First-principles data

HSE06 gives the complex formed by F at an interstitial site and a P substitutional in diamond-cubic germanium a binding energy (positive if they attract) (Fermi level at the valence band's top) of 0.18 eV, a binding energy (positive if they attract) (Fermi level at mid-gap) of 0.42 eV, a binding energy (positive if they attract) (Fermi level at the conduction band's bottom) of 0.42 eV and a binding energy (positive if they attract) (between neutral defects) of 1.17 eV.